Simulation summary

Formula & Space group & Case & Functional & Result \\
\hline
cubic Y3SiN & Pm-3m & - & PET-OMat-S (machine-learned potential) & softest optical mode frequency at q = 0 (negative if unstable) 117.6 cm-1 \\
rhombohedral PtIrHfScSb2 & R3m & - & r²SCAN & computed VBM–CBM gap 1.18 eV \\
orthorhombic Ta3N5 & Cmcm & Ni(Ta) center, site 8f at 0 0.13 0.56 & DD-RSH-CAM & (3−/2−) thermodynamic transition level above the valence band edge 0.90 eV; (3−/2−) thermodynamic transition level below the conduction band edge 1.45 eV \\
tetragonal FeCdI4 & I-4 & - & r2SCAN+U+rVV10 shifted to the HSE06 gap & direct absorption onset at α = 1 μm⁻¹ 3.34 eV; computed absorption threshold measured from the band-gap energy 0.21 eV; direct absorption onset at α = 10 μm⁻¹ 3.69 eV; α_dir(589 nm) 0.00 per μm; ideal solar cell efficiency η (thickness L = 0.5 μm, direct absorption) 2.1 % \\
triclinic AgP15 & P-1 & Si(P) center, site 2i at 0.37 0.55 0.63 & HSE & (1−/0) thermodynamic transition level above the valence band edge 0.69 eV; (1−/0) thermodynamic transition level below the conduction band edge 0.96 eV \\
orthorhombic Al4Sr10Si6O & Immm & - & r²SCAN & minimum strontium–oxygen bond distance d_min 2.41 angstrom; minimum aluminum–silicon bond distance d_min 2.45 angstrom; minimum strontium–silicon bond distance d_min 3.24 angstrom; minimum strontium–aluminum bond distance d_min 3.31 angstrom \\
tetragonal Zn3AgPt4Ba2 & P-4m2 & - & r²SCAN & imaginary part of the interband dielectric function at 0.5 eV 31; imaginary part of the interband dielectric function at 0.75 eV 38; imaginary part of the interband dielectric function at 1 eV 40; imaginary part of the interband dielectric function at 1.25 eV 33; imaginary part of the interband dielectric function at 1.5 eV 21; imaginary part of the interband dielectric function at 2 eV 14 \\
monoclinic Y6Sb2AsSe3 & C2/m & - & r2SCAN+rVV10 & ρλ product along the least favorable axis 28.1 ×10⁻¹⁶ Ω m² \\
monoclinic InAsSe3 & C2/m & - & HSE06 + SOC & intrinsic Seebeck coefficient along the direction of highest electrical conductivity at 600 K -197 μV/K; intrinsic Seebeck coefficient along the direction of highest electrical conductivity at 900 K -163 μV/K; intrinsic thermopower along the second most conductive direction at 600 K -815 μV/K; intrinsic thermopower along the second most conductive direction at 900 K -564 μV/K \\
orthorhombic InPd2Y6 & Immm & - & r²SCAN & CIELAB lightness L* 78; a* coordinate in CIELAB color space -1; CIELAB b* 6; chroma in the CIE L*a*b* colour space 6 \\
tetragonal RhNb & P4/mmm & +2.4% shear strain between [100] and [001] & GGA-PBEsol & softest optical mode frequency at q = 0 (negative if unstable) 154.9 cm-1 \\
ZrSi2-type HfSi2 & - & +1.5% biaxial strain in the (010) plane, other dimensions held & r²SCAN & softest optical mode frequency at q = 0 (negative if unstable) 101.6 cm-1 \\